DFT results

Formula	Symmetry	Theory	Remark	Result	expt.
delta-hafnium mononitride (HfN)	-	PBEsol, harmonic, at constant volume	-	harmonic heat capacity at 298 K by PBEsol 39.4 J/(mol K)	heat capacity 39.4 J/(mol K) (298.15 K)
barium lanthanum tantalum nitride BaLa$_2$Ta$_2$N$_6$	No. 139	r2SCAN	-	vibrational entropy (50 K) 28 J/(mol K); vibrational entropy (100 K) 89 J/(mol K); vibrational entropy (200 K) 197 J/(mol K); vibrational entropy (298 K) 279 J/(mol K); vibrational entropy (600 K) 450 J/(mol K); vibrational entropy (1000 K) 584 J/(mol K)	-
IGTO glass (Sn:In:Ga = 38:35:27)	-	r²SCAN+rVV10	a learned potential made the glass	vibrational entropy at 300 K 2.45 k_B per atom; zero-point energy 66.6 meV/atom	-
yttrium scandate (YScO$_3$)	No. 185	r2SCAN	-	isochoric heat capacity (50 K) 9.5 J/(mol K); isochoric heat capacity (100 K) 34.5 J/(mol K); isochoric heat capacity (200 K) 76.5 J/(mol K); isochoric heat capacity (298 K) 97.5 J/(mol K); isochoric heat capacity (600 K) 116.5 J/(mol K); isochoric heat capacity (1000 K) 121.5 J/(mol K)	-